DFT results

At the HSE06 level, ZrGeO<sub>4</sub> (zirconium germanate) (Cmmm, no. 65) shows an E<sub>form</sub> of -2.5 eV atom⁻¹.